DFT results

MoO3 (P63/m) / r2SCAN meta-GGA / molybdenum phonon band centre: 274 cm^-1 / oxygen phonon band centre: 456 cm^-1
silicon dicarbodiimide (Si(CN2)2) (Pn-3m), (111) slab / r2SCAN meta-GGA / surface energy γ: 0.93 J/m^2
francium rubidium niobium telluride (Fr2RbNbTe4) (I-42m) / r²SCAN+rVV10 / per-atom electron population of the occupied Te(5p) states: 4.7 / barycentre of the filled part of the Te 5p band referenced to the valence band edge E_v: -1.14 eV
AgMnO2 (C2/m), +1% biaxial strain in the (100) plane / HSE06 hybrid DFT (remark: not the ground state) / lowest Γ-point phonon frequency excluding acoustic modes (imaginary reported as negative): 84.23 cm^-1
Sr2NH (P-3m1) / DFT (PBEsol) / computed band gap: 1.74 eV
niobium digermanide deposited on AlGaN2(0001) / r2SCAN meta-GGA / interfacial energy γ: 2.00 J/m^2
aluminium nitride (AlN) / r2SCAN meta-GGA / electron Fröhlich parameter α_e: 0.710 / polaron binding energy E_pol (electron): 81 meV / polaron effective mass m*_p (electron): 0.36 m_e / Frohlich coupling strength for holes: 1.51 / hole-polaron binding energy E_b: 175 meV / average ħω_LO: 113 meV
AlCs2Te3O12 (R-3m) / r2SCAN meta-GGA / g(E_F): 0.30 per eV per atom